Calculated properties

Sr₃InP₃(101) surface (#62), top layer Sr (out of SrP), then P (out of SrP) and Sr by r2SCAN+rVV10 => change in distance of the outermost Sr atoms from the slab midplane on relaxation 0.07 angstrom
1T-TiTe2 (P-3m1), (0001) surface, ending in Te over Ti by r2SCAN+rVV10 => change in distance of the outermost Te atoms from the slab midplane on relaxation 0.04 angstrom
MnFeGe(101̄0) surface (#164), top layer half a plane of Mn, then FeGe by r²SCAN => change in distance of the outermost Mn atoms from the slab midplane on relaxation -0.20 angstrom
Cu₂Ru₃O₈(100) surface (#12), top layer Cu, then 3 O by r²SCAN => change in distance of the outermost Cu atoms from the slab midplane on relaxation -0.61 angstrom
LuZrSb(001) surface (#139), top layer Lu, then Sb by r²SCAN => change in distance of the outermost Lu atoms from the slab midplane on relaxation -0.24 angstrom
CsCl-type ZrRu(110) surface, top layer ZrRu, then ZrRu by r²SCAN => change in distance of the outermost Zr atoms from the slab midplane on relaxation 0.04 angstrom, change in distance of the outermost Ru atoms from the slab midplane on relaxation -0.20 angstrom
ZrAuGa (P-6m2), (0001) surface, ending in half a plane of Zr over Au by r²SCAN => change in distance of the outermost Zr atoms from the slab midplane on relaxation -0.53 angstrom
ZrAg₂(101) surface (#139), top layer half a plane of Zr, then Ag by r²SCAN => change in distance of the outermost Zr atoms from the slab midplane on relaxation -0.29 angstrom
CsCl-type LaAg (Pm-3m), (110) surface, ending in LaAg over LaAg by r²SCAN => change in distance of the outermost Ag atoms from the slab midplane on relaxation -0.34 angstrom, change in distance of the outermost La atoms from the slab midplane on relaxation 0.08 angstrom
RbReO4 (I41/a), (101) surface, ending in Rb over O by r²SCAN => change in distance of the outermost Rb atoms from the slab midplane on relaxation -0.19 angstrom
Al(OH)₂I·2H₂O(100) surface (#15), top layer half a plane of H, then H by r2SCAN+rVV10 => change in distance of the outermost H atoms from the slab midplane on relaxation -0.07 angstrom
rock-salt LaSe(110) surface, top layer LaSe, then LaSe by r2SCAN+rVV10 => change in distance of the outermost La atoms from the slab midplane on relaxation -0.21 angstrom, change in distance of the outermost Se atoms from the slab midplane on relaxation 0.07 angstrom
FeIr₂(001) surface (#63), top layer FeIr₂, then FeIr₂ by r²SCAN => change in distance of the outermost Ir atoms from the slab midplane on relaxation -0.04 angstrom, change in distance of the outermost Fe atoms from the slab midplane on relaxation -0.08 angstrom
FeWN₂(101̄4) surface (#194), top layer N, then N and Fe₂W₂ by r²SCAN => change in distance of the outermost N atoms from the slab midplane on relaxation -0.05 angstrom
SrMg4Ga2 (Cmmm), (010) surface, ending in 2 Mg over Ga by r²SCAN => change in distance of the outermost Mg atoms from the slab midplane on relaxation -0.10 angstrom
kagome-staircase Ni₃V₂O₈(010) surface, top layer half a plane of NiO₂, then NiVO₂ by r2SCAN+U => change in distance of the outermost O atoms from the slab midplane on relaxation -0.40 angstrom, change in distance of the outermost Ni atoms from the slab midplane on relaxation -0.04 angstrom
LaYO₃(111) surface (#73), top layer 2 O, then O by r²SCAN => change in distance of the outermost O atoms from the slab midplane on relaxation -0.15 angstrom
K₂PdS₈O₂₆(010) surface (#2), top layer O, then O and O by r²SCAN => change in distance of the outermost O atoms from the slab midplane on relaxation 0.00 angstrom
Ti3TaC4 (Cmmm), (201) surface, ending in Ti3TaC4 over Ti3TaC4 by r²SCAN => change in distance of the outermost C atoms from the slab midplane on relaxation 0.02 angstrom, change in distance of the outermost Ti atoms from the slab midplane on relaxation -0.11 angstrom, change in distance of the outermost Ta atoms from the slab midplane on relaxation -0.11 angstrom
BiN₂F₃(001) surface (#11), top layer N, then N and 2 F by r2SCAN+rVV10 => change in distance of the outermost N atoms from the slab midplane on relaxation 0.37 angstrom
Cr2C (Pnnm), (101) surface, ending in Cr over C by r²SCAN => change in distance of the outermost Cr atoms from the slab midplane on relaxation -0.19 angstrom
CuSbSe(001) surface (#62), top layer SbSe, then Cu by r²SCAN => change in distance of the outermost Se atoms from the slab midplane on relaxation -0.15 angstrom, change in distance of the outermost Sb atoms from the slab midplane on relaxation 0.05 angstrom
Ba8AgN2 (C2/m), (010) surface, ending in 2 Ba over Ba4AgN2 by r2SCAN+rVV10 => change in distance of the outermost Ba atoms from the slab midplane on relaxation 0.13 angstrom
BaAu2S2 (I41/amd), (001) surface, ending in half a plane of BaS2 over 2 Au by r2SCAN+rVV10 => change in distance of the outermost Ba atoms from the slab midplane on relaxation -0.17 angstrom, change in distance of the outermost S atoms from the slab midplane on relaxation -0.03 angstrom
CuGa₂AsSe₂(100) surface (#119), top layer CuGa₂AsSe₂, then CuGa₂AsSe₂ by r²SCAN => change in distance of the outermost Ga atoms from the slab midplane on relaxation -0.50 angstrom, change in distance of the outermost Cu atoms from the slab midplane on relaxation -0.55 angstrom, change in distance of the outermost As atoms from the slab midplane on relaxation 0.27 angstrom
Na₂CrO₄(010) surface (#63), top layer half a plane of O, then Na by r²SCAN => change in distance of the outermost O atoms from the slab midplane on relaxation -0.12 angstrom
BaMg₆Ag₄(112̄0) surface (#187), top layer Mg₂Ag, then BaMg₂Ag₂ by r²SCAN => change in distance of the outermost Ag atoms from the slab midplane on relaxation -0.16 angstrom
La₂Fe₂Si₂C(001) surface (#12), top layer La, then Si by r²SCAN => change in distance of the outermost La atoms from the slab midplane on relaxation -0.05 angstrom
SrGeOSe₂(103) surface (#19), top layer SrO (out of SrO₂Se), then Se, Se, OSe (out of SrO₂Se) and GeSe by r²SCAN => change in distance of the outermost Sr atoms from the slab midplane on relaxation -0.38 angstrom, change in distance of the outermost O atoms from the slab midplane on relaxation 0.00 angstrom
CaNiGa₂(010) surface (#63), top layer Ca, then 2 Ga by r²SCAN => change in distance of the outermost Ca atoms from the slab midplane on relaxation -0.22 angstrom
GaAl4P5 (Imm2), (100) surface, ending in GaAl4P5 over GaAl4P5 by r²SCAN => change in distance of the outermost Ga atoms from the slab midplane on relaxation -0.45 angstrom, change in distance of the outermost P atoms from the slab midplane on relaxation 0.17 angstrom, change in distance of the outermost Al atoms from the slab midplane on relaxation -0.43 angstrom
InWO4 (Cmmm), (010) surface, ending in O over InWO2 by r2SCAN+U => change in distance of the outermost O atoms from the slab midplane on relaxation 0.01 angstrom